Computed values

PBEsol+SOC run on LaMgPt4 (F-43m, no. 216) finished: phonon energy below which half of the resistivity at 77 K lies = 7.0 meV
r2SCAN run on MgPt5As (P4/mmm) finished: phonon energy below which half of the resistivity at 77 K lies = 11 meV
r2SCAN run on WCoP2 (P6_3/mmc, no. 194) finished: phonon energy below which half of the resistivity at 77 K lies = 15 meV
PBEsol+SOC run on BaIrAl2 (Cmcm, no. 63) finished: phonon energy below which half of the resistivity at 77 K lies = 9.3 meV
PBEsol+SOC run on BaMg2Au2 (I4/mmm) finished: phonon energy below which half of the resistivity at 77 K lies = 7.5 meV
r2SCAN run on TaW3 (Immm, no. 71) finished: phonon energy below which half of the resistivity at 77 K lies = 19 meV
r2SCAN run on B19 MoPt finished: phonon energy below which half of the resistivity at 77 K lies = 18 meV
PBEsol+SOC run on PdAu2Zn2 (R-3m, no. 166) finished: phonon energy below which half of the resistivity at 77 K lies = 5.2 meV
r2SCAN run on Nb4Ni2N (Fd-3m, no. 227) finished: phonon energy below which half of the resistivity at 77 K lies = 17 meV
r2SCAN run on CaGa2Al2 (I4/mmm, no. 139) finished: phonon energy below which half of the resistivity at 77 K lies = 11 meV
PBEsol+SOC run on D022 TaNi3 finished: phonon energy below which half of the resistivity at 77 K lies = 18 meV
r2SCAN run on BaPd2P2 (P4/mmm, no. 123) finished: phonon energy below which half of the resistivity at 77 K lies = 10 meV